Computed values

When Li4MgCd3 (space group P-4m2) is calculated with DFT (r2SCAN), the 450 nm reflectance is 42 %, the 550 nm reflectance is 72 %, the 633 nm reflectance is 88 % and the 650 nm reflectance is 89 %. When In2GaSn3 (space group Cmmm) is calculated with DFT (r2SCAN), the 450 nm reflectance is 89 %, the 550 nm reflectance is 89 %, the 633 nm reflectance is 87 % and the 650 nm reflectance is 87 %. When BaSr2SbN (space group P4/mmm) is calculated with r2SCAN+rVV10, the 450 nm reflectance is 31 %, the 550 nm reflectance is 30 %, the 633 nm reflectance is 30 % and the 650 nm reflectance is 30 %. When Y2Pt3CuAl4 (space group P-4m2, tetragonal) is calculated with DFT (r2SCAN), the 450 nm reflectance is 51 %, the 550 nm reflectance is 61 %, the 633 nm reflectance is 67 % and the 650 nm reflectance is 68 %. We ran DFT (r2SCAN) on MgVCoRu (space group F-43m, cubic) and found that its 450 nm reflectance is 64 %, its 550 nm reflectance is 64 %, its 633 nm reflectance is 65 % and its 650 nm reflectance is 65 %. When Ca3Cu2Zn3 (space group Cmcm, orthorhombic) is calculated with DFT (r2SCAN), the 450 nm reflectance is 64 %, the 550 nm reflectance is 70 %, the 633 nm reflectance is 70 % and the 650 nm reflectance is 70 %. When Sr2Ni2Cu (space group Immm, orthorhombic) is calculated with DFT (r2SCAN), the 450 nm reflectance is 49 %, the 550 nm reflectance is 49 %, the 633 nm reflectance is 51 % and the 650 nm reflectance is 51 %. We ran DFT (r2SCAN) on Sr2Cu3Al6 (space group P-62m) and found that its 450 nm reflectance is 54 %, its 550 nm reflectance is 55 %, its 633 nm reflectance is 58 % and its 650 nm reflectance is 58 %. We ran DFT (r2SCAN) on Ca2Rh5AgSi2 (space group P4/mbm, tetragonal) and found that its 450 nm reflectance is 46 %, its 550 nm reflectance is 57 %, its 633 nm reflectance is 60 % and its 650 nm reflectance is 59 %. We ran DFT (r2SCAN) on ZrAuSn2 (space group P4/mmm, tetragonal) and found that its 450 nm reflectance is 58 %, its 550 nm reflectance is 61 %, its 633 nm reflectance is 58 % and its 650 nm reflectance is 59 %. We ran DFT (r2SCAN) on BaPd5Ag7 (space group Imm2, orthorhombic) and found that its 450 nm reflectance is 48 %, its 550 nm reflectance is 52 %, its 633 nm reflectance is 56 % and its 650 nm reflectance is 57 %. We ran DFT (r2SCAN) on Hf5ZnSn3 (space group P6_3/mcm, hexagonal) and found that its 450 nm reflectance is 44 %, its 550 nm reflectance is 49 %, its 633 nm reflectance is 46 % and its 650 nm reflectance is 46 %.